Simulation summary

r²SCAN+D3(BJ) run on Sr3Ga3Ge2TaO14 (P321, trigonal) finished: total (electronic + ionic) dielectric constant = 14.1
r²SCAN run on 27R-SiC (R3m, rhombohedral), -1.6% isotropic strain within the (0001) plane finished: total (electronic + ionic) dielectric constant = 9.8 [measured: unstrained SiC (wurtzite, P63mc): static permittivity = 9.66 (six-layer hexagonal cell)]
r²SCAN+U and HSE06 run on BiMn2O2(PO4) (Pnma, orthorhombic) finished: total (electronic + ionic) dielectric constant = 15.9
r²SCAN run on K2NaNbO8 (I-42m) finished: total (electronic + ionic) dielectric constant = 14.9
GGA-PBEsol run on Be2Zn2SeS3 (C2, monoclinic) finished: total (electronic + ionic) dielectric constant = 8.6
GGA-PBEsol run on Cs2AgInCl6 double perovskite (Fm-3m) (remark: doubtful) finished: total (electronic + ionic) dielectric constant = 10.0
GGA-PBEsol run on CsYSTe (R3m, rhombohedral) finished: total (electronic + ionic) dielectric constant = 13.7
r²SCAN+U and HSE06 run on InWO4 (P2_1/c, monoclinic) finished: total (electronic + ionic) dielectric constant = 38.2